First-principles data

compound	symmetry	case	theory	remark	conduction-band effective mass [m₀]
GaNaO₆Si₂	C2/c, monoclinic	-	r2SCAN meta-GGA	-	0.44
Li₂NpPb₃S₆	C2/m, monoclinic	-	r2SCAN meta-GGA	-	7.80
S	C2/c, monoclinic	+1.5% isotropic strain within the (100) plane	HSE06+D3	-	1.09
Mo₂Se₃Te₅W₂	Cm, monoclinic	8 GPa	mTASK	doubtful	0.41
Bi₃SbSeTe₅	R3m, rhombohedral	-	r2SCAN+D3(BJ)	-	0.15
Ba₂GeMg₂Si	Pmc2₁, orthorhombic	-	TASK	-	0.88
KAlSe2	I4/mcm	-	DFT (PBEsol)	-	0.21
B₂NP	P-4m2, tetragonal	+2.4% isotropic strain within the (001) plane	rev-vdW-DF2	-	0.31
AcBaFeO₄	I4mm, tetragonal	-	r2SCAN+U	-	10.00
Ca₅Co₃O₁₆Si₄	P-1, triclinic	-	r2SCAN+U	-	21.00
Sr2Ca4SeTe5	C2/m	+2% uniaxial strain along [010]	HSE06 hybrid DFT	doubtful	0.35
C₈H₁₂HgN₂S₂	C2/c, monoclinic	-	r2SCAN+rVV10	-	0.50